Calculated properties

Q: What does DFT-r2SCAN give for Ti₂CoPt (P4/mmm, #123)?
A: The magnetic moment on the titanium atom is -0.39 Bohr magnetons, the magnetic moment on the cobalt atom is 1.39 Bohr magnetons and the magnetic moment on the platinum atom is -0.10 Bohr magnetons.

Q: What does MACE-MPA-0 (machine-learned potential) give for CaPbC₂O₆ (R3̄, #148)?
A: The atomic volume is 14 Å³ per atom.